Calculated properties

N12 gives Sc2CaSrAs2O2 (Pm) a unit cell volume of 168.3 Å³ and a number of formula units Z of 1.
PET-MAD-S 1.6 (machine-learned potential) predicts that FrNa2AsTe4 (I-42m) has a unit cell volume (16 atoms) of 653.2 Å³.
DFT (r2SCAN) predicts that CoGe3 (cobalt germanide) (I4_1/acd) has a unit cell volume of 991.4 Å³ and a number of formula units Z of 16.
vdW-DF3-opt2 predicts that AuAsS (P21/c) has a unit cell volume of 273.6 Å³, a number of atoms in the cell of 12 and a volume per atom of 22.80 Å³.
DFT (r2SCAN) predicts that AcMgOsO6 (actinium magnesium osmium oxide) (P312) has a unit cell volume (9 atoms) of 125.2 Å³.
hybrid DFT (HSE06) gives TiMoIr4Ag2 intermetallic (P-4m2) a unit cell volume of 118.6 Å³ and a number of formula units Z of 1.
MACE-MPA-0 (machine-learned potential) predicts that ScSb2 (scandium antimonide) (P4/nmm) has a unit cell volume of 151.1 Å³ and a number of atoms in the cell of 6.
r2SCAN+rVV10 predicts that TaBa2S2Se2 (I4/mmm) has a unit cell volume of 376.5 Å³ and a number of formula units Z of 2.
HSE06+D3 gives Ga3Pr3Ge2O10S3 (P-62c) a unit cell volume of 637.1 Å³ and a number of formula units Z of 2.
r2SCANh gives La2Ti2O7 (lanthanum dititanate) (P2_1) a unit cell volume (Z = 4) of 556.6 Å³ and a volume per atom of 12.65 Å³.
DFT-PBEsol gives TiHf2CN2 (I4/mmm) a unit cell volume of 132.0 Å³ and a number of atoms in the cell of 12.
r2SCAN+U+rVV10 gives KTlV2Br8 (potassium thallium vanadium bromide) (R-3) a unit cell volume (hexagonal axes) of 1220 Å³ and a number of atoms in the cell of 36.
GFN1-xTB (tight binding) predicts that Ti4CN3 (Pm-3m) has a unit cell volume (Z = 1) of 74.85 Å³ and a volume per atom of 9.356 Å³.
DFT (LDA) predicts that MgSnPbBr6 (P312) has a unit cell volume of 272.7 Å³ and a number of formula units Z of 1.
DFT-PBEsol predicts that B3Sb2P (Cmc2_1) has a unit cell volume of 369.3 Å³, a number of atoms in the cell of 24 and a volume per atom of 15.39 Å³.
PBE+D3(BJ) predicts that VSe2 (vanadium diselenide) (P-3m1) (remark: not the ground state) has a unit cell volume of 56.40 Å³ and a number of atoms in the cell of 3.
Stillinger-Weber (force field) predicts that 9R-ZnS (R3m) has a unit cell volume (hexagonal axes) of 355.5 Å³, a number of atoms in the cell of 18 and a volume per atom of 19.75 Å³.
DFT (r2SCAN) predicts that GaInZnSe2Te2 (C2) has a unit cell volume (14 atoms) of 412.4 Å³ and a volume per atom of 29.45 Å³.
DFT (r2SCAN) predicts that BeZr6Cl12 (beryllium zirconium chloride) (P-1) has a unit cell volume of 522.9 Å³, a number of formula units Z of 1 and a volume per atom of 27.52 Å³.
DFT (r2SCAN) gives ErNiP (P63/mmc) a unit cell volume (12 atoms) of 195.7 Å³.
SevenNet-l3i5 (machine-learned potential) predicts that KYTi2O6 (Amm2) has a unit cell volume of 243.0 Å³ and a number of atoms in the cell of 20.
optB86b-vdW gives Bi2Ge3Se6 (R3m) a unit cell volume (hexagonal axes, Z = 3) of 845.1 Å³.
DFT-PBEsol predicts that VTaAsP (Imm2) has a unit cell volume (Z = 2) of 119.9 Å³.
GFN1-xTB (tight binding) gives SnGe3C4 (P3m1) a unit cell volume of 100.7 Å³, a number of atoms in the cell of 8 and a volume per atom of 12.59 Å³.
r2SCAN+rVV10 gives PdNpCl6 (palladium neptunium chloride) (C2/m) a unit cell volume (16 atoms) of 428.6 Å³.
DFT (r2SCAN) predicts that β-YF3-type lutetium fluoride has a unit cell volume (16 atoms) of 185.4 Å³ and a volume per atom of 11.59 Å³.
DFT-PBEsol gives Hg3Zn5S5Se3 (P3m1) a unit cell volume of 360.4 Å³, a number of formula units Z of 1 and a volume per atom of 22.53 Å³.
DFT (r2SCAN) predicts that Na6OTe2 (P-3m1) has a unit cell volume of 209.2 Å³ and a number of atoms in the cell of 9.
r2SCAN+U gives ZnNiO2 (R-3m) a unit cell volume (hexagonal axes) of 113.3 Å³, a number of formula units Z of 3 and a volume per atom of 9.440 Å³.
EAM (force field) predicts that Pd4Au3 intermetallic (Immm) has a unit cell volume (14 atoms) of 219.4 Å³.
DFT (r2SCAN) predicts that Ca3Ba2Si2N6 (C2/c) has a unit cell volume of 844.0 Å³ and a number of atoms in the cell of 52.
DFT (r2SCAN) gives YCoSi2 (yttrium cobalt silicide) (R-3m) a unit cell volume (hexagonal axes) of 193.7 Å³ and a number of atoms in the cell of 12.